Simulation summary

UIrSn (space group P-62m)
functional: r2SCAN+rVV10
volume per atom: 21.2 Å3/atom

Cs2PdTe2 (space group Immm)
functional: r2SCAN+rVV10
formation enthalpy: -0.98 eV/atom

BaNdFe2O5 (space group Pmma)
functional: r2SCAN+U
K/μ: 2.25
vl: 5.80 km/s
shear wave velocity: 3.07 km/s
average sound speed v_avg: 3.43 km/s
θ_Debye: 428 K
κL,min: 1.2 W m-1 K-1

Cs2CaZnAs2 (space group Ibam)
functional: r2SCAN+rVV10
energy above the hull (EAH): 31 meV/atom
atomization energy per atom: 2.73 eV/atom
mass per unit volume: 4.56 g cm⁻³